Computed values

Sc3AlN4 (R-3m) by DFT-r2SCAN => total spin moment 0.00 μB per formula unit
Bi2RuFeO6 (P4/mmm) by DFT-HSE06 (remark: another spin order may be lower) => total spin moment 6.25 μB per formula unit
Cs2NiTe2 (P-1) by DFT-r2SCAN => total spin moment 0.00 μB per formula unit
BaCa2P2 (P-3m1) by r2SCAN+rVV10 => total spin moment 0.00 μB per formula unit
KCuS (Pnma) by r2SCAN+rVV10 => total spin moment 0.00 μB per formula unit
Ta4Co3 (P6/mmm) by DFT-r2SCAN => total spin moment 0.00 μB per formula unit
K2SrMgI6 (Cmc21) by DFT-r2SCAN => total spin moment 0.00 μB per formula unit
Fe5Pd7 (C2/m) by DFT-r2SCAN => total spin moment 17.78 μB per formula unit
VSnS3Se (Pm) by HSE06+D3(BJ) (remark: another spin order may be lower) => total spin moment 1.00 μB per formula unit
FeIn2 (Fmmm) by LDA (VWN) => total spin moment 0.00 μB per formula unit
NaOsF6 (R-3m) by r2SCAN+D3(BJ) (remark: another spin order may be lower) => total spin moment 3.00 μB per formula unit
In4Ge3Se5I2 (P3m1) by r2SCAN+rVV10 => total spin moment 0.00 μB per formula unit
RuPdGe (P4/nmm) by DFT (LDA) (remark: doubtful) => total spin moment 0.00 μB per formula unit
TiCd2 (P6/mmm) by DFT (LDA) => total spin moment 0.00 μB per formula unit
CaAuSb (F-43m) by DFT-r2SCAN => total spin moment 0.00 μB per formula unit
Y3Ni4I (P-6m2) by r2SCAN+rVV10 (remark: the magnetic order is undecided) => total spin moment 0.00 μB per formula unit
LiPtIn4 (I422) by DFT-PBE => total spin moment 0.00 μB per formula unit
Ba2La2Nd2Mg3HfTa2O18 (P-1) by DFT-r2SCAN (remark: 4f moments left out) => total spin moment 0.00 μB per formula unit
TiHf2TaO8 (P2) by SCAN (remark: another spin order may be lower) => total spin moment 0.93 μB per formula unit
FeCoPtAu5 (Pmm2) by AM05 (remark: another spin order may be lower) => total spin moment 4.99 μB per formula unit
Li7Si2O6(AsO4) (P21) by DFT-r2SCAN => total spin moment 0.00 μB per formula unit
inverse Heusler Fe2NiSi by DFT-PBEsol => total spin moment 4.48 μB per formula unit
RuCo2Pd (P4/mmm) by DFT-PBEsol (remark: doubtful) => total spin moment 0.00 μB per formula unit
YH2S2I (P21/m) by r2SCAN+D4 => total spin moment 0.00 μB per formula unit
Rb6Au2Se (Immm) by r2SCAN+rVV10 (remark: the magnetic order is undecided) => total spin moment 1.24 μB per formula unit
NaCl-type neptunium monoselenide by DFT-PBEsol (remark: another spin order may be lower) => total spin moment 4.18 μB per formula unit
Mo13P3N12 (P-62m) by r2SCAN+rVV10 => total spin moment 0.00 μB per formula unit
SrZnBiH (P63mc) by DFT-r2SCAN => total spin moment 0.00 μB per formula unit
CaPdCoAs2 (I-4m2) by DFT-PBE => total spin moment 0.00 μB per formula unit
LiPrPtSn (P63mc) by DFT-r2SCAN (remark: 4f moments left out) => total spin moment 0.00 μB per formula unit
CoRuSi3 (P-4c2) by DFT-r2SCAN => total spin moment 0.76 μB per formula unit
Zr3O2 (R-3c) by DFT-PBEsol => total spin moment 0.00 μB per formula unit